Simulation summary

- Mo₂GaN (P6̄m2): r2SCAN volume of the unit cell (4 atoms) 50.48 Å³
- BaCe₄Y₄ (I4/mmm): SevenNet-0 (machine-learned potential) (remark: doubtful: it relaxed to a cell whose proportions differ from the given one's by over 8%) cell volume 602.5 Å³, number of atoms in the cell 18
- Au (I4/mmm): LDA volume of the conventional unit cell (2 atoms) 33.46 Å³
- Na2HgPtI6 (P1): r2SCAN+rVV10 conventional cell volume (10 atoms) 360.8 Å³